Computed values

At the r2SCAN+rVV10 level, monoclinic HgF$_{2}$·H$_{2}$O in No. 11 shows a magnetic moment per formula unit of 0.00 μB. According to r2SCAN, hexagonal Hf$_{4}$CuC$_{2}$S in No. 187 has a magnetic moment of 0.67 μB/formula unit. At the r2SCAN level, orthorhombic GdNi in No. 63 shows a total spin moment of 7.4 μB/formula unit. According to LDA, tetragonal NpRu$_{2}$Si$_{2}$ in No. 139 (remark: other calculations of this phase find no net moment) has a magnetic moment per formula unit of 3.37 μB. At the r2SCAN level, hexagonal NbRe$_{5}$N$_{3}$ in No. 186 shows a magnetic moment of 0.00 μB/formula unit. At the r2SCAN level, trigonal ThZn$_{2}$C$_{2}$ in No. 164 shows a net magnetic moment of 0.00 μB/formula unit. According to M05, triclinic CuNbVO$_{6}$ in No. 1 (remark: another spin order may be lower) has a total magnetic moment per formula unit of 1.00 μB. At the r2SCAN level, Nb2W6Mn in P-3m1 shows a total spin moment per formula unit of 0.00 μB. According to r2SCAN, trigonal Li$_{2}$TiO$_{2}$F in No. 164 has a magnetic moment of 0.00 μB per formula unit. According to r2SCAN+U, iseite (Mn$_{2}$Mo$_{3}$O$_{8}$) has a magnetic moment of 0.00 μB/formula unit. According to r2SCAN, cubic V$_{2}$Tc$_{8}$Mn$_{6}$Ru$_{8}$AlSi$_{7}$ in No. 225 has a total magnetic moment per formula unit of 0.00 μB. At the r2SCAN level, hexagonal NbGe$_{2}$ (niobium digermanide) in No. 180 shows a net magnetic moment of 0.00 μB/formula unit.